First-principles data

1. Y2IrO6(10-2) surface (P21/c), top layer O, then O and Y, from the bulk band edges: DFT-r2SCAN valence band maximum below the vacuum level 6.43 eV
2. nickelaustinite CaNi(AsO4)(OH): r2SCAN+U rigidity modulus 54.4 GPa, Young modulus 139 GPa, Poisson ratio (ν) 0.27, mass per unit volume 4.32 g/cm3, incompressibility K 101 GPa, universal elastic anisotropy (A_U) 0.10; vs measured: density 4.27 g/cm³ (nickelaustinite)
3. stannite Cu2ZnSiS4 (I-42m): DFT-r2SCAN percent change in lattice parameter a per 1% change in volume 0.33, relative change in cell parameter c (%) for a relative volume change of 1% 0.35
4. Ca5PtAg2 (Pbam): DFT-r2SCAN optical dielectric constant (real part, 633 nm) -9.9, absorptive part ε_2 of the complex permittivity for 633 nm light 8.4
5. CaCuHg2F8 (P-1): r2SCAN+U calculated minimum direct band gap 2.83 eV, calculated band gap with SOC 2.63 eV
6. Ca2SnO4 (Imma), 300 K: DFT-r2SCAN κ_L along a 15 W/(m·K), κ_L along b 11 W/(m·K), c-axis lattice thermal conductivity 12 W/(m·K)
7. BiRuO5 (P1): DFT-HSE06 calculated minimum direct band gap 1.28 eV
8. B-Ta2O5 (C2/c), Na on Ta's site: DFT-HSE06 charge-state transition level (0/-) referenced to the VBM 1.81 eV, charge-state transition level (0/-) under the CBM 2.89 eV